| compound | space group | functional | electronic specific-heat coefficient γ [mJ/(mol K²)] |
|---|---|---|---|
| CrMnAl | I4mm, no. 107 | PBEsol+DMFT | 4.653 |